Q: What does PET-OMat-S (machine-learned potential) give for Pt4Co4Si3Ge (space group Pm)?
A: The volume of the unit cell (12 atoms) is 156.5 Å³ and the volume per atom is 13.04 Å³.

Q: What does HSE06 give for BaAg2GeSe4 (space group I-42m)?
A: The unit cell volume is 434.0 Å³ and the number of atoms in the cell is 16.

Q: What does EAM (force field) give for the Fe-Co-Ni compound Fe₅CoNi₄ (space group Cmmm)?
A: The unit cell volume (20 atoms) is 226.9 Å³.

Task: estimate the SG4 result for Ti₅VC₃N₃ (space group P3m1).
Answer: conventional cell volume (12 atoms) 112.8 Å³